{"compound": "BaCu6As2", "space_group": "P4/mmm", "method": "r2SCAN meta-GGA", "shear modulus G [GPa]": 28, "elastic modulus (E) [GPa]": 75}
{"compound": "Ba3Pd2Ga2", "space_group": "Immm", "system": "(100) face, 4.3 Å slab", "method": "WC", "calculated band-gap energy [eV]": 0.00}
{"compound": "Rb2Tb2PuS6", "space_group": "C2/m", "method": "r²SCAN+rVV10", "ΔE to next VB (same spin) [eV]": 0.25}
{"compound": "B-Ta2O5", "space_group": "C2/c", "system": "P on Ta's site", "method": "HSE06 hybrid DFT", "(+2/0) defect level above the top of the valence band [eV]": 1.43, "(+2/0) defect level below the bottom of the conduction band [eV]": 3.27}
{"compound": "K2PaTe3O12", "space_group": "R-3m", "method": "r2SCAN meta-GGA", "potassium 3p occupation number per atom": 6.0, "occupied K 3p band centre relative to E_F [eV]": -14.68, "protactinium 6d occupation number per atom": 1.6, "occupied Pa 6d band centre relative to E_F [eV]": -5.48, "protactinium 5f occupation number per atom": 1.5, "occupied Pa 5f band centre relative to E_F [eV]": -4.12}
{"compound": "V6AuAs", "space_group": "Pm-3", "method": "r2SCAN meta-GGA", "modulus of the V atomic spin moment with SO coupling [Bohr magnetons]": 1.11}
{"compound": "La3Cu3Bi4", "space_group": "I-43d", "system": "missing Bi atom (v_{Bi}), defect formation energy minimized over growth conditions", "method": "r²SCAN+rVV10 with HSE06 band edges", "ΔE_f(q = +3) with the Fermi energy at the VBM [eV]": 3.00, "ΔE_f(q = 0) with the Fermi energy at the VBM [eV]": 2.40, "ΔE_f(q = -1) with the Fermi energy at the VBM [eV]": 2.57, "ΔE_f(q = -2) with the Fermi energy at the VBM [eV]": 3.44, "ΔE_f(q = -3) with the Fermi energy at the VBM [eV]": 4.50}
{"compound": "ordered Mg0.75Zn0.25O", "space_group": "Cmmm", "method": "r²SCAN shifted to the HSE06 gap", "n(0)": 1.77, "high-frequency dielectric constant": 3.12, "refractive index at a wavelength of 589 nm": 1.79, "long-wavelength Δn": 0.002, "double refraction for 589 nm light": 0.002, "Abbe's number": 56}
{"compound": "LaCoTeO6", "space_group": "P312", "method": "r²SCAN and r²SCAN+U", "largest electro-optic tensor element r_ij [pm/V]": 0.92, "largest EO figure of merit n³r [pm/V]": 9.19, "max. EO figure of merit n³r/ε_r (ε_r parallel to the field) [pm/V]": 0.66}
{"compound": "Ba3NbF10", "space_group": "Cmcm", "method": "r2SCAN meta-GGA", "compression modulus [GPa]": 68}
{"compound": "TaPd5Zn4", "space_group": "P4/mmm", "system": "(110) face, 6.0 Å slab", "method": "DFT (PBEsol)", "work function φ [eV]": 4.54}
{"compound": "TiMnIrSn", "space_group": "F-43m", "system": "(110) face, 6.5 Å slab", "method": "r²SCAN+rVV10", "remark": "doubtful: it includes the strain energy of another functional's geometry", "surface energy σ [J m⁻²]": 1.36}